{"formula": "copper(II) metasilicate", "sg": "#51", "xc": "PBEsol+D3(BJ)", "remark": "not the ground state", "magnetic moment [μB/formula unit]": 1.0}